First-principles data

Task: estimate the r2SCAN result for Fe5Ga3 (Cmmm).
Answer: K$_0$ 144 GPa

Q: What does r2SCAN give for a substitutionally disordered alloy of Hf$_{0.5}$Ti$_{0.5}$Si$_2$ (Cmcm)?
A: The average Ti–Si nearest-neighbor distance is 2.70 Å and the average Hf–Si nearest-neighbor distance is 2.75 Å.

Q: What does r2SCAN give for Cs$_2$LiVO$_4$ (Cmc2$_1$)?
A: The Cs rms displacement from equilibrium along a, ⟨u_a²⟩^(1/2), at 298 K is 0.129 Å, the root mean square displacement (RMSD) of Cs along the crystallographic b axis at 298 K is 0.147 Å, the Cs c-axis RMS displacement at 298 K is 0.144 Å, the Li rms displacement from equilibrium along a, ⟨u_a²⟩^(1/2), at 298 K is 0.122 Å, the root mean square displacement (RMSD) of Li along the crystallographic b axis at 298 K is 0.146 Å and the Li c-axis RMS displacement at 298 K is 0.129 Å.

Task: estimate the r2SCAN result for Y$_2$Pd$_2$Cu$_3$ (C2/m).
Answer: resistivity–mean free path product along the worst axis 24.2 ×10⁻¹⁶ Ω m²

Q: What does r2SCAN give for MgIn$_2$P$_2$ (P6$_3$/mmc)?
A: The mean vibrational frequency is 172 cm^-1, the Debye characteristic temperature from the first moment of the phonon spectrum is 331 K, the max. phononic bandgap width is 0 cm^-1, the zero-point vibrational energy is 32.0 meV/atom and the specific heat capacity at constant volume c$_V$ (T = 298 K) is 0.369 J g⁻¹ K⁻¹.

Task: estimate the r2SCAN result for the (10-1) α-PbBiVO$_5$ surface.
Answer: surface energy γ 0.37 J/m^2

Q: What does r2SCAN give for ScAu2Zn2Ga (P-3m1)?
A: The DOS at E$_F$ with SOC is 0.33 per eV per atom.

Q: What does r2SCAN give for the (10-10) surface of Pt2ZnGe2 (P-3m1) (11.2 Å film)?
A: The vacuum work function is 4.81 eV.

Q: What does r2SCAN give for K$_2$BaPuF$_8$ (I-4m2)?
A: The c-axis hole effective mass is 27 m₀.

Task: estimate the r2SCAN result for an oxygen vacancy defect adjacent to a hafnium vacancy defect in ferroelectric orthorhombic hafnium dioxide (remark: the host may rearrange around v_Hf–v_O(0); v_Hf can rearrange into a lower defect).
Answer: binding energy E$_b$ (($\mathrm{Vac_{Hf}}$–$\mathrm{Vac_{O}}$)$^{0}$ from $\mathrm{Vac_{Hf}}^{-2}$ + $\mathrm{Vac_{O}}^{+2}$, > 0 is attractive) 2.17 eV

Q: What does r2SCAN+SOC give for SrSnVF$_6$ (P-31c)?
A: The orbital contribution to the V magnetic moment with spins oriented along the c axis is -0.029 μ_B and the orbital magnetic moment of vanadium with spins along [1 −1 0] is -0.029 μ_B.

Task: estimate the r2SCAN result for LaInO3 (P63/mmc).
Answer: lanthanum electric field gradient (V$_{zz}$) 20.4 ×10²¹ V/m², electric field gradient asymmetry η at the lanthanum nucleus 0.00, size of the La NMR quadrupolar coupling C$_Q$ 102 MHz, maximum lanthanum nuclear quadrupole resonance (NQR) frequency 21.8 MHz, indium electric field gradient (V$_{zz}$) -16.8 ×10²¹ V/m² and electric field gradient asymmetry η at the indium nucleus 0.00

Q: What does r2SCAN give for Zr$_4$CuAl (I422)?
A: The DOS at E$_F$ is 0.68 per eV per atom.

Task: estimate the r2SCAN result for GdNi2 (Fd-3m).
Answer: K$_0$ 125 GPa

Q: What does r2SCAN+rVV10 give for In$_7$SnBi$_2$ (P-1)?
A: The DOS at E$_F$ with SOC is 0.45 per eV per atom.

Q: What does r2SCAN give for BaBi(SeO3)2Cl (Cmc21)?
A: The electron effective mass is 1.60 m₀.